DFT results

Y2WO6 (yttrium oxytungstate) (P212121, No. 19), H_{i}, at the chemical potential limit most favorable to the defect by r2SCAN with HSE06 band edges -> formation energy (charge +1, Fermi level at VBM) -2.50 eV, formation energy (charge 0, Fermi level at VBM) 1.59 eV, formation energy (charge -1, Fermi level at VBM) 5.99 eV